Simulation summary

crystal & space group & functional & result \\
\hline
Cs2HfI6 & Fm-3m & r2SCAN & electronic permittivity 4.04 \\
NaHgPO₄ & Cmcm & r2SCAN & electronic permittivity 3.36; lowest optical vibration at Γ 40 cm⁻¹; highest vibration at Γ, with the longitudinal shift 1120 cm⁻¹; lowest polar vibration 80 cm⁻¹; static birefringence 0.56 \\